First-principles data

According to HSE06 hybrid DFT, AgZnCdTlS4 [C2] has a unit-cell volume (Z = 2) of 385.1 Å³ and a volume per atom of 24.07 Å³. At the r2SCAN+U level, Cr2 Na2 O6 Tc1 [Cm] shows a unit-cell volume of 253.2 Å³, a number of atoms in the cell of 22 and a volume per atom of 11.51 Å³. According to r2SCAN+U, Be4 Cu1 O5 [Ama2] has a volume of the unit cell (80 atoms) of 596.8 Å³. At the DFT (PBEsol) level, tetragonal BaWO4 shows a unit-cell volume (24 atoms) of 396.9 Å³. At the DFT (PBEsol) level, Mn1 Ni6 Pd1 [P4/mmm] shows a unit cell volume (Z = 1) of 89.24 Å³ and a volume per atom of 11.15 Å³. According to PBE0, F2 I1 K1 O2 [Pca21] has a cell volume V (Z = 4) of 439.0 Å³ and a volume per atom of 18.29 Å³. According to DFT (PBEsol), Ag2 O9 W3 [P-3m1] has a volume of the unit cell (Z = 1) of 173.2 Å³. According to HSE06 hybrid DFT, Cs1 K1 S1 [R-3m] has a cell volume V (hexagonal axes, Z = 6) of 717.9 Å³. According to r2SCAN meta-GGA, tetragonal LaC2 has a unit-cell volume of 103.7 Å³ and a number of atoms in the cell of 6. According to DFT (PBEsol), Os1 V5 [Cmmm] has a cell volume of 155.6 Å³, a number of formula units Z of 2 and a volume per atom of 12.96 Å³. According to r2SCAN meta-GGA, K2AgLuCl6 [Fm-3m] has a unit-cell volume of 1155 Å³ and a number of atoms in the cell of 40. According to PET-OMAD-S+D3(BJ) (machine-learned potential), γ-Si3N4 has a volume of the unit cell of 457.6 Å³, a number of formula units Z of 8 and a volume per atom of 8.171 Å³. According to r2SCAN meta-GGA, Rh1 Sc1 Si1 [Pnma] has a unit-cell volume of 190.9 Å³ and a number of formula units Z of 4. At the HSE06 hybrid DFT level, K2CaZrS4 [P2/m] shows a unit-cell volume (Z = 1) of 198.8 Å³. According to r2SCAN meta-GGA, K2PbNi2(CN)4 [I4/mmm] has a unit cell volume of 470.9 Å³ and a number of formula units Z of 2. According to r2SCAN meta-GGA, Co5 Fe1 Ti6 [Cmmm] has a conventional cell volume (24 atoms) of 319.4 Å³ and a volume per atom of 13.31 Å³. According to r2SCAN+D3(BJ), alpha-PbO [P4/nmm] has a volume of the unit cell (4 atoms) of 79.27 Å³. According to r2SCAN meta-GGA, Hf2Si [Pnma] has a unit cell volume of 222.1 Å³ and a number of formula units Z of 4. According to LAK, B2 Co2 Fe1 [P4/mbm] (remark: doubtful: it relaxed to a cell whose proportions differ from the given one's by over 8%) has a unit cell volume (10 atoms) of 89.26 Å³ and a volume per atom of 8.926 Å³. According to r2SCAN meta-GGA, Ag1 S8 Zr4 [F-43m] has a cell volume of 1203 Å³ and a number of formula units Z of 4. According to r2SCAN+rVV10, Cd8 Cu1 Gd1 Hg6 Se8 Te8 [Pm] has a conventional cell volume of 1001 Å³ and a number of formula units Z of 1. According to PET-OMat-S (machine-learned potential), Sr1 Zn3 [R-3m] has a volume of the conventional unit cell (hexagonal axes, 12 atoms) of 280.8 Å³. According to SevenNet-l3i5 (machine-learned potential), LiRu3C [Pm-3m] has a conventional cell volume (Z = 1) of 63.96 Å³ and a volume per atom of 12.79 Å³. According to r2SCAN meta-GGA, Ta4NiP [P4/mcc] has a unit cell volume (Z = 2) of 185.0 Å³ and a volume per atom of 15.42 Å³. According to r2SCAN meta-GGA, KBeMnS3 [Cmcm] has a conventional cell volume (Z = 4) of 488.4 Å³. At the rev-vdW-DF2 level, In1 Sb4 Te7 [P-3m1] shows a unit cell volume (Z = 1) of 386.2 Å³. According to r2SCAN meta-GGA, Mn1 Ru1 Ta1 Ti1 [Cmm2] has a unit cell volume of 114.6 Å³ and a number of formula units Z of 2. At the DFT (PBEsol) level, Co1 Cu6 [R-3] shows a volume of the conventional unit cell (hexagonal axes, Z = 3) of 234.8 Å³ and a volume per atom of 11.18 Å³. At the SCAN level, Cd3 Hg1 S3 Se1 [R3m] shows a cell volume V (hexagonal axes) of 628.4 Å³, a number of atoms in the cell of 24 and a volume per atom of 26.18 Å³. According to r2SCAN+D3(BJ)-ATM, Au2 Br1 F1 [I41md] has a volume of the conventional unit cell (Z = 4) of 355.0 Å³. At the r2SCAN meta-GGA level, Sr3LaMg4 [P4/mmm] shows a volume of the conventional unit cell (8 atoms) of 284.4 Å³ and a volume per atom of 35.55 Å³. At the MACE-MPA-0 (machine-learned potential) level, Co1 F3 Na1 [Pnma] (remark: not the ground state) shows a volume of the unit cell (Z = 4) of 249.3 Å³ and a volume per atom of 12.46 Å³.